Calculated properties

Formula & Symmetry & Theory & Result \\
\hline
Cu$_7$Sn$_6$Bi$_3$ & R-3m & r2SCAN meta-GGA & shear modulus 30 GPa; Young's modulus 81 GPa \\
CdAsP & I2$_1$2$_1$2$_1$ & r2SCAN meta-GGA & shear modulus 25.2 GPa; Young's modulus 64.2 GPa; Poisson ratio 0.28; density 5.06 g/cm³; hydrostatic bulk modulus 46.0 GPa; universal anisotropy index 2.1 \\